Calculated properties

r²SCAN+rVV10 with HSE06 band edges run on monoclinic Se2S (C2, monoclinic), F-on-S substitution finished: zero phonon line (hole capture at charge -1) = 1.08 eV, relaxation energy (hole capture at charge -1) = 0.33 eV, emission peak if radiative (hole capture at charge -1) = 0.75 eV, emission width at 300 K (hole capture at charge -1) = 0.31 eV
r2SCAN run on tetragonal FeNi2Ga3 (P4/mmm, tetragonal) finished: electrons per atom (filled shells, Fe 3d) = 6.8, band centre from the Fermi level (filled shells, Fe 3d) = -2.78 eV, electrons per atom (filled shells, Ni 3d) = 8.9, band centre from the Fermi level (filled shells, Ni 3d) = -2.23 eV, electrons per atom (filled shells, Ga 4s) = 1.1, band centre from the Fermi level (filled shells, Ga 4s) = -7.85 eV
r²SCAN+rVV10 run on RbZnScTe3 (Cmcm) finished: energy above hull = 0.0 meV/atom, cohesive energy = 3.55 eV/atom, density = 5.05 g/cm³, formation energy with spin-orbit coupling = -1.165 eV/atom
r2SCAN run on Chevrel-phase YMo6Se8 finished: volume = 21 Å³ per atom
HSE06 run on rhombohedral YNi4GaAl2(11-20) surface (R-3m, rhombohedral), 10.0 Å thick finished: calculated band gap = 0.0 eV
r²SCAN+rVV10 run on fcc Pt(111)/monoclinic As2Te3(100) interface finished: shortest distance across = 2.37 Å, interface dipole = 1.32 eV
r2SCAN run on cubic Yb4Al6PoO12 (I-43m, cubic) finished: formation energy = -3.1 eV per atom
r²SCAN+rVV10 run on monoclinic C12H8CuN6O7 (C2/c, monoclinic) finished: net magnetic moment = 0.0 μB per atom
r2SCAN run on tetragonal BeCdSn2P4 (I-4, tetragonal), temperature: 300 K finished: lattice thermal conductivity = 18 W/(m K), isotopically pure lattice thermal conductivity = 19 W/(m K), lattice thermal conductivity in 100 nm grains = 5.5 W/(m K), lattice thermal diffusivity = 11 mm²/s, isochoric heat capacity = 1.60 MJ/(m³ K), heat capacity weighted anharmonic linewidth percent of frequency = 0.53
r2SCAN run on monoclinic Mg3Nb2O8 (C2/m, monoclinic), temperature: 600 K finished: cubic forces at classical thermal displacements percent of harmonic = 21, four phonon percent of heat carrying phonons scattering = 6, tunnelling percent of conductivity = 13
HSE06 run on PrAsTe (Pnma) (remark: k-mesh untested) finished: lattice thermal conductivity along a at 300 K by the Boltzmann equation in HSE06 = 4.56 W/(m K), lattice thermal conductivity along b at 300 K by the Boltzmann equation in HSE06 = 7.14 W/(m K), lattice thermal conductivity along c at 300 K by the Boltzmann equation in HSE06 = 3.56 W/(m K), mean lattice thermal conductivity with one isotope of each element at 300 K by the Boltzmann equation in HSE06 = 5.17 W/(m K), lattice thermal conductivity in its best direction at 300 K by the Boltzmann equation in HSE06 = 7.14 W/(m K)
rVV10 run on tetragonal UNI (P4/nmm, tetragonal), freestanding sheet, 1 layer thick (remark: doubtful) finished: calculated band gap = 0.0 eV
r²SCAN+rVV10 run on cubic ZrRu(100)/pyrochlore Ca2Ta2O7(100) interface (remark: this method failed a lab check: work of separation) finished: work of separation = 2.31 J/m²
r2SCAN run on Sc6PdAl3 (P21/m) finished: electrons per atom (filled shells, Sc 3d) = 1.9, band centre from the Fermi level (filled shells, Sc 3d) = -1.50 eV, electrons per atom (filled shells, Pd 4d) = 9.2, band centre from the Fermi level (filled shells, Pd 4d) = -3.66 eV, electrons per atom (filled shells, Al 3p) = 2.6, band centre from the Fermi level (filled shells, Al 3p) = -2.27 eV
HSE06+D3(BJ) run on rhombohedral ThOI2 (R3m, rhombohedral), La-on-Th substitution, substituted fraction x = 1/7 finished: calculated gap between filled and empty levels = 0.000 eV
r²SCAN+rVV10 run on trigonal SiSb4Se7 (P-3m1, trigonal) finished: formation energy = -0.2 eV per atom
r2SCAN run on Y2AsSe (R-3m) finished: permittivity at 633 nm (ε1) = 2.9, permittivity at 633 nm (ε2) = 0.97
r2SCAN run on MgTa2O6 (P42/mnm) finished: mean linear thermal expansion at 300 K = 6.9 ppm/K, mean linear thermal expansion from 300 to 1000 K = 8.2 ppm/K, fully quasi harmonic thermal expansion at 300 K = 7.4 ppm/K, mean Gruneisen parameter at 300 K = 1.45, thermal pressure at 300 K = 3.9 MPa/K, zero point swelling = 0.65 % of volume
r2SCAN run on tetragonal ScRh2Si2 (I4/mmm, tetragonal) finished: permittivity at 633 nm (ε1) = -1.8, permittivity at 633 nm (ε2) = 20
r2SCAN run on LaLuNb2O8 (Cm), -1% biaxial strain in the (001) plane finished: lowest optical phonon at the zone centre (negative if imaginary) = 70.14 cm⁻¹, mean electronic relative permittivity = 4.836, long-wavelength refractive index (mean over directions) = 2.199
MS-PBEl run on orthorhombic V4Mn3Ru (Pmmm, orthorhombic) finished: volume = 12 Å³ per atom
r²SCAN+rVV10 run on orthorhombic AgCuS(010)/cubic RbGeI3(110) interface finished: work of separation = 0.495 J/m², shortest distance across = 2.62 Å, interface dipole = 1.02 eV
r²SCAN+rVV10 run on triclinic Cs4Te2Se3S (P1, triclinic) finished: bulk modulus = 16 GPa
r2SCAN run on Dy3CuSiS7 (P63) finished: electron mass (in the ab plane) = 0.88 m_e, electron mass (along c) = 0.70 m_e